DFT results

TaCrMo4C4 (P2/m) was studied in r2SCAN meta-GGA, where its conventional cell volume equals 115.3 Å³ and its number of formula units Z equals 1.
Within r2SCAN meta-GGA, B1 Hf1 In1 (C2/m) is found to have a conventional cell volume of 194.5 Å³ and a number of formula units Z of 4.
Within PET-OMat-S (machine-learned potential), CdCoC2O6 (R-3) is found to have a conventional cell volume (hexagonal axes) of 324.1 Å³ and a number of atoms in the cell of 30.
Within r2SCAN meta-GGA, Rh2 Y1 Zn2 (P4/mbm) is found to have a conventional cell volume (Z = 2) of 159.8 Å³.